Crystal & Symmetry & Functional & Polar well depth upper bound [meV/atom] & Non-polar reference's energy above the crystal [meV/atom] \\
\hline
LiNbO3-type PbZnO3 & R3c & DFT-r2SCAN & 42.8 & 42.8 \\